{"formula": "α-quartz SiO2", "sg": "P3221", "case": "Ga on Si's site next to Sn on Si's site", "xc": "PBE0", "binding energy (positive if they attract) (Ga_Si(0) + Sn_Si(0) → Ga_Si–Sn_Si(0)) [eV]": 0.16, "binding energy (positive if they attract) (Ga_Si(-1) + Sn_Si(0) → Ga_Si–Sn_Si(-1)) [eV]": -0.05}
{"formula": "bixbyite indium(III) oxide", "case": "complex formed by interstitial F and C replacing O", "xc": "r2SCAN", "remark": "C_O–F_i(+3) can rearrange into a lower defect; C_O–F_i(+3) may not be converged; the host may rearrange around C_O(+4); F_i can rearrange into a lower defect", "binding energy (positive if they attract) (C_O(+4) + F_i(-1) → C_O–F_i(+3)) [eV]": 1.27}
{"formula": "beta-silicon nitride", "case": "complex formed by a Si-on-N antisite and C replacing N", "xc": "HSE06", "remark": "the host may rearrange around C_N–Si_N(+2)", "binding energy (positive if they attract) (C_N(+1) + Si_N(+1) → C_N–Si_N(+2)) [eV]": 0.95}
{"formula": "4H-silicon carbide", "case": "complex formed by Ga replacing Si and F replacing C", "xc": "HSE06", "binding energy (positive if they attract) (F_C(+3) + Ga_Si(-1) → F_C–Ga_Si(+2)) [eV]": 2.32, "binding energy (positive if they attract) (F_C(+1) + Ga_Si(-1) → F_C–Ga_Si(0)) [eV]": 1.34}
{"formula": "HZO", "sg": "Pc, no. 7", "case": "complex formed by Mg replacing Hf and F replacing O, long-range-ordered alloy", "xc": "r2SCAN", "binding energy (positive if they attract) (F_O(+1) + Mg_Hf(-2) → F_O–Mg_Hf(-1)) [eV]": 0.84}
{"formula": "β-gallium(III) oxide", "case": "complex formed by Si replacing Ga and Hf replacing Ga", "xc": "HSE06", "binding energy (positive if they attract) (Hf_Ga(+1) + Si_Ga(+1) → Hf_Ga–Si_Ga(+2)) [eV]": -0.23}
{"formula": "monoclinic zirconium dioxide", "sg": "P2_1/c, no. 14", "case": "complex formed by Sc replacing Zr and F replacing O", "xc": "HSE06", "remark": "the host may rearrange around Sc_Zr(+1)", "binding energy (positive if they attract) (Fermi level at the host's own trapped hole's level) [eV]": 0.01}
{"formula": "C", "sg": "Fd-3m", "case": "As on C's site next to Sn on C's site", "xc": "HSE06", "remark": "As_C–Sn_C(+1) may not be converged", "binding energy (positive if they attract) (Fermi level at the valence band's top) [eV]": -2.90, "binding energy (positive if they attract) (Fermi level at mid-gap) [eV]": -2.90}
{"formula": "monoclinic HfO2", "sg": "P21/c", "case": "Lu on Hf's site next to N on O's site", "xc": "r2SCAN", "binding energy (positive if they attract) (Lu_Hf(-1) + N_O(-1) → Lu_Hf–N_O(-2)) [eV]": -0.38}
{"formula": "rutile germania", "case": "complex formed by a missing Ge atom and F replacing O", "xc": "HSE06", "remark": "F_O–v_Ge can rearrange into a lower defect; v_Ge(-4) may not be converged; v_Ge can rearrange into a lower defect", "binding energy (positive if they attract) (Fermi level at the conduction band's bottom) [eV]": 2.70}
{"formula": "alpha-aluminum oxide", "sg": "R-3c, no. 167", "case": "complex formed by Zn replacing Al and Ca replacing Al", "xc": "PBE0", "remark": "the host may rearrange around Ca_Al–Zn_Al(+1)", "binding energy (positive if they attract) (Ca_Al(+1) + Zn_Al(0) → Ca_Al–Zn_Al(+1)) [eV]": 1.04}